Simulation summary

r2SCAN with HSE06 band edges gives Si vacancy in tetragonal SiS2 in I-42d (in the growth that favours it most) (remark: further charges may be stable) a formation energy E_f of the defect with charge -3 for a Fermi level at the top of the valence band of 11.33 eV and a formation energy E_f of the defect with charge -4 for a Fermi level at the top of the valence band of 15.14 eV.

r2SCAN with HSE06 band edges gives a Ca antisite on the Sc site (Ca(Sc)) in CaAgScS₃ in P2₁/m (under the most favorable growth conditions for the defect) a formation energy E_f of the defect with charge 0 for a Fermi level at the top of the valence band of 0.79 eV and a formation energy E_f of the defect with charge -1 for a Fermi level at the top of the valence band of 0.81 eV.